At the hybrid DFT (HSE06) level, a boron–beryllium defect pair (B_C–Be_Si) in 4H-silicon carbide (space group P63mc, no. 186) (remark: B_C–Be_Si(+2) can rearrange into a lower defect; B_C–Be_Si(+2) has rearranged away from the named sites; B_C–Be_Si can rearrange into a lower defect) shows a total magnetic moment in charge state +2 of 1 μ_B.
According to hybrid DFT (HSE06), a fluorine–zirconium defect pair (F_O–Zr_Al) in corundum (alumina) (remark: some electrons of F_O–Zr_Al(-3) may be the host's own) has a total magnetic moment in charge state -3 of 1 μ_B.
According to hybrid DFT (HSE06), a gallium–gallium defect pair (Ga_Hf–Ga_Hf) in ordered Hf0.5Zr0.5O2 (space group Pc, no. 7) (atomically ordered alloy) has a total magnetic moment in charge state -2 of 0 μ_B.